Simulation summary

compound & symmetry & method & result \\
\hline
orthorhombic K3GaH6 & #36 & r2SCAN meta-GGA & conventional cell volume (40 atoms) 698.0 Å³ \\
trigonal ordered Ga0.5Al0.5Bi & #156 & optB88-vdW & conventional cell volume (4 atoms) 134.8 Å³; volume per atom 33.71 Å³ \\
hexagonal B4N3P & #187 & r²SCAN+D3(BJ) & conventional cell volume 85.59 Å³; number of formula units Z 1 \\
Hf2RuGe2 & P4/mbm & r²SCAN+SOC & conventional cell volume 169.9 Å³; number of atoms in the cell 10 \\